First-principles data

According to r2SCAN, Sc3CoSb2 (space group Pnma) has a scandium 3d occupation number per atom of 1.9, an occupied Sc 3d band center relative to the Fermi level of -1.97 eV, a cobalt 3d occupation number per atom of 8.0, an occupied Co 3d band center relative to the Fermi level of -1.72 eV, an antimony 5s occupation number per atom of 1.5 and an occupied Sb 5s band center relative to the Fermi level of -10.25 eV.
At the r2SCAN level, In$_{3}$Pt$_{12}$Sb (space group P4/mmm) shows an antimony 5s occupation number per atom of 1.7, an occupied Sb 5s band center relative to the Fermi level of -10.15 eV, an antimony 5p occupation number per atom of 2.9 and an occupied Sb 5p band center relative to the Fermi level of -5.92 eV.
At the r2SCAN level, Sr3Ga4Sn4 (space group Immm) shows a gallium 4s occupation number per atom of 1.2, an occupied Ga 4s band center relative to the Fermi level of -7.20 eV, a gallium 4p occupation number per atom of 2.5, an occupied Ga 4p band center relative to the Fermi level of -3.45 eV, a tin 5s occupation number per atom of 1.4 and an occupied Sn 5s band center relative to the Fermi level of -7.70 eV.
At the r²SCAN+rVV10 level, RhSrGe (space group P4/nmm) shows a rhodium 4d occupation number per atom of 8.4, an occupied Rh 4d band center relative to the Fermi level of -2.87 eV, a germanium 4s occupation number per atom of 1.6, an occupied Ge 4s band center relative to the Fermi level of -8.82 eV, a germanium 4p occupation number per atom of 3.2 and an occupied Ge 4p band center relative to the Fermi level of -3.01 eV.
At the r2SCAN level, Hf2Cr2Si2C (space group C2/m) shows a carbon 2p occupation number per atom of 3.3 and an occupied C 2p band center relative to the Fermi level of -4.27 eV.
According to r2SCAN, PbOHAt (space group Pnma) has a lead 6s occupation number per atom of 1.9, an occupied Pb 6s band centre relative to the VBM of -6.73 eV, a lead 6p occupation number per atom of 1.2, an occupied Pb 6p band centre relative to the VBM of -2.81 eV, an oxygen 2p occupation number per atom of 4.9 and an occupied O 2p band centre relative to the VBM of -4.13 eV.
At the r2SCAN level, HfNiZn11 (space group C2/m) shows a hafnium 5d occupation number per atom of 3.9, an occupied Hf 5d band center relative to the Fermi level of -2.08 eV, a nickel 3d occupation number per atom of 9.1, an occupied Ni 3d band center relative to the Fermi level of -1.83 eV, a zinc 3d occupation number per atom of 10 and an occupied Zn 3d band center relative to the Fermi level of -7.78 eV.
According to r2SCAN, ZnCuLa$_{2}$ (space group P4/mmm) has a lanthanum 5d occupation number per atom of 2.5, an occupied La 5d band center relative to the Fermi level of -1.72 eV, a lanthanum 4f occupation number per atom of 0.2, an occupied La 4f band center relative to the Fermi level of -1.17 eV, a copper 3d occupation number per atom of 9.7 and an occupied Cu 3d band center relative to the Fermi level of -2.89 eV.
At the r2SCAN level, Ir2TbGe2 (space group P4/nmm, No. 129) shows a germanium 4p occupation number per atom of 2.8 and an occupied Ge 4p band center relative to the Fermi level of -4.22 eV.
At the r2SCAN level, Sn$_{3}$InAg$_{4}$La$_{2}$ (space group P$\bar{4}$m2) shows an indium 5s occupation number per atom of 1.3, an occupied In 5s band center relative to the Fermi level of -5.66 eV, an indium 5p occupation number per atom of 2.3, an occupied In 5p band center relative to the Fermi level of -2.95 eV, a tin 5s occupation number per atom of 1.4 and an occupied Sn 5s band center relative to the Fermi level of -7.61 eV.
At the r²SCAN+rVV10 level, C$_{8}$H$_{10}$N$_{8}$O$_{2}$ (space group P2$_{1}$/c) shows a nitrogen 2p occupation number per atom of 3.2 and an occupied N 2p band centre relative to the VBM of -4.60 eV.
According to r2SCAN, La2PdPt (space group P21/m) has a platinum 5d occupation number per atom of 8.9 and an occupied Pt 5d band center relative to the Fermi level of -3.50 eV.